Simulation summary

Pt₅AgSi in No. 123 by r2SCAN → EPC constant λ 0.43, proportion of the total e-ph coupling strength λ carried by the three lowest-lying branches 29 %, superconducting T_c 0.34 K, superconducting critical temperature T_c (anisotropic calculation) 0.42 K, critical temperature T_c estimated with McMillan's equation 0.38 K, Allen-Dynes superconducting critical temperature 0.39 K